Simulation summary

Task: estimate the r2SCAN+rVV10 result for Na2TeO2F4 (P42/mnm).
Answer: unit cell volume 246.2 Å³ and number of formula units Z 2

Q: What does SCAN+rVV10 give for GeSn2Se6 (C2/m)?
A: The unit cell volume is 459.4 Å³ and the number of formula units Z is 2.

Q: What does PBEsol give for trigonal BaVZnF₆ (P312)?
A: The unit cell volume is 140.6 Å³, the number of atoms in the cell is 9 and the volume per atom is 15.62 Å³.

Q: What does vdW-DF2 give for tetragonal ZrTiGe (P4/nmm)?
A: The unit cell volume (Z = 2) is 115.7 Å³ and the volume per atom is 19.29 Å³.

Q: What does GFN1-xTB (tight binding) give for hexagonal TaW₃S₈ (P-6m2)?
A: The unit cell volume is 203.9 Å³ and the number of atoms in the cell is 12.

Task: estimate the r2SCAN result for orthorhombic ZrPtZn₂ (Cmcm).
Answer: unit cell volume (16 atoms) 264.6 Å³ and volume per atom 16.54 Å³

Q: What does PBEsol give for tetragonal indium arsenate (I4₁/amd)?
A: The unit cell volume is 292.0 Å³ and the number of formula units Z is 4.

Q: What does r2SCANh give for tetragonal KMnTe₂ (I-4m2)?
A: The unit cell volume is 274.5 Å³ and the number of atoms in the cell is 8.

Q: What does r2SCAN give for tetragonal tantalum dinitride (I4/mcm)?
A: The unit cell volume (Z = 4) is 108.4 Å³ and the volume per atom is 9.030 Å³.

Q: What does r2SCAN+rVV10 give for α-manganese oxyhydroxide?
A: The unit cell volume is 138.1 Å³ and the number of formula units Z is 4.

Task: estimate the r2SCAN result for orthorhombic KLiO (Cmce).
Answer: unit cell volume 349.0 Å³, number of atoms in the cell 24 and volume per atom 14.54 Å³

Task: estimate the r2SCAN+U result for rhombohedral MnPtRh₂O₆ (R3).
Answer: unit cell volume (hexagonal axes, 30 atoms) 328.5 Å³

Task: estimate the HSEsol result for orthorhombic Cs₂P₃ (Fmmm).
Answer: unit cell volume (Z = 8) 1391 Å³

Task: estimate the r2SCANh result for olivine-type cadmium orthogermanate.
Answer: unit cell volume 381.9 Å³, number of atoms in the cell 28 and volume per atom 13.64 Å³

Task: estimate the r2SCAN result for double perovskite barium magnesium tungstate (Fm-3m).
Answer: unit cell volume (Z = 4) 534.3 Å³

Q: What does PBEsol give for tetragonal potassium hexafluoroaluminate (I4/m)?
A: The unit cell volume is 308.4 Å³ and the number of formula units Z is 2.